Calculations on a complex of a vacant Zn site and Cu on the Zn site in ZnO with HSE06 hybrid DFT (remark: another spin is within 0.1 eV) yield a net spin moment at charge +1 of 4 Bohr magnetons.

Calculations on a complex of Nb on the Zr site and N on the O site in monoclinic ZrO$_{2}$ with HSE06 hybrid DFT (remark: N_O–Nb_Zr(+6) may not be converged) yield a net spin moment at charge +6 of 0 Bohr magnetons.

With HSE06 hybrid DFT, we obtain for a carbon divacancy in beta-SiC a net spin moment at charge +4 of 0 Bohr magnetons, a net spin moment at charge +3 of 1 Bohr magnetons, a net spin moment at charge +2 of 0 Bohr magnetons, a net spin moment at charge +1 of 1 Bohr magnetons and a net spin moment at charge 0 of 0 Bohr magnetons.

Calculations on a complex of H in an interstitial position and F on the O site in alpha-Al$_{2}$O$_{3}$ [R$\bar{3}$c] with HSE06 hybrid DFT yield a net spin moment at charge +2 of 0 Bohr magnetons, a net spin moment at charge 0 of 0 Bohr magnetons and a net spin moment at charge -2 of 0 Bohr magnetons.

Calculations on a complex of Sn on the Ga site and O on the As site in GaAs with HSE06 hybrid DFT yield a net spin moment at charge +2 of 0 Bohr magnetons and a net spin moment at charge 0 of 0 Bohr magnetons.

With HSE06 hybrid DFT, we obtain for N on O's site next to a vacancy of Zn in InGaZnO4 [P2/m] (an ordered alloy) (remark: the host may rearrange around N_O–v_Zn(+1); N_O–v_Zn can rearrange into a lower defect) a net spin moment at charge +1 of 2 Bohr magnetons.

With HSE06 hybrid DFT, we obtain for a vacancy of O next to a vacancy of O in cubic Sc2O3 [Ia-3] a net spin moment at charge +4 of 0 Bohr magnetons, a net spin moment at charge +3 of 1 Bohr magnetons, a net spin moment at charge +2 of 0 Bohr magnetons, a net spin moment at charge +1 of 1 Bohr magnetons, a net spin moment at charge 0 of 0 Bohr magnetons and a net spin moment at charge -1 of 1 Bohr magnetons.

With HSE06 hybrid DFT, we obtain for a complex of interstitial N and B on the Ga site in GaN a net spin moment at charge +3 of 0 Bohr magnetons, a net spin moment at charge +2 of 1 Bohr magnetons, a net spin moment at charge +1 of 2 Bohr magnetons, a net spin moment at charge 0 of 1 Bohr magnetons and a net spin moment at charge -1 of 0 Bohr magnetons.

With HSE06 hybrid DFT, we obtain for Al on Ga's site next to In on Ga's site in beta-Ga2O3 [C2/m] a net spin moment at charge 0 of 0 Bohr magnetons.

With HSE06 hybrid DFT, we obtain for a complex of a substitutional Al atom and a substitutional Al atom in C [Fd$\bar{3}$m] a net spin moment at charge +1 of 1 Bohr magnetons, a net spin moment at charge 0 of 0 Bohr magnetons, a net spin moment at charge -1 of 1 Bohr magnetons and a net spin moment at charge -2 of 0 Bohr magnetons.

Calculations on a complex of Cr in an interstitial position and a substitutional Ge atom in Si with HSE06 hybrid DFT yield a net spin moment at charge +1 of 5 Bohr magnetons.

With HSE06 hybrid DFT, we obtain for a complex of C on the B site and Be on the B site in h-BN [P6$_{3}$/mmc] a net spin moment at charge 0 of 0 Bohr magnetons and a net spin moment at charge -1 of 1 Bohr magnetons.